Q: What does DFT-r2SCAN give for Zn2Al2Ba [I4/mmm]?
A: The lowest zone-center optical phonon frequency (negative if imaginary) is 106.3 1/cm.

Q: What does r2SCAN+rVV10 shifted to the HSE06 gap give for PdK2Br4F2 [C2/m]?
A: The calculated blueshift of the absorption onset from the bandgap is 1.00 eV, the threshold energy for direct absorption of 10 per micrometer is 2.60 eV, the coefficient of direct absorption for 589 nm light is 0.017 per μm and the photovoltaic efficiency limit of a 0.5 μm film from direct optical transitions is 8.4 %.

Task: estimate the r2SCAN+SOC result for a (110) slab of GeSiC [I4_1md] (5.9 Å slab).
Answer: calculated electronic band gap 0.00 eV

Task: estimate the DFT-HSE06 result for Na on Zn's site next to Na on Zn's site in zinc-blende ZnS [F-43m].
Answer: metastable charge-state transition level (0/−) referenced to the VBM 1.27 eV, metastable charge-state transition level (0/−) under the CBM 2.11 eV, metastable charge-state transition level (−/2−) referenced to the VBM 0.82 eV and metastable charge-state transition level (−/2−) under the CBM 2.56 eV

Task: estimate the DFT-r2SCAN result for Sn4AgPt3Ba2 [P-4m2].
Answer: Fermi-level DOS including spin-orbit effects 0.48 per eV per atom

Q: What does DFT-r2SCAN give for Pd4Ag [Immm]?
A: The Curie temperature TC is 210 K, the TMF is 269 K, the Curie–Weiss temperature is 269 K and the energy width of the spin-wave spectrum is 648 meV.

Task: estimate the DFT-r2SCAN result for Al2Co2Ge [P3m1].
Answer: E_f -0.32 eV/atom

Task: estimate the r2SCAN+rVV10 result for PtAsO2F6 [Cmmm].
Answer: cell volume per atom 12.6 Å^3/atom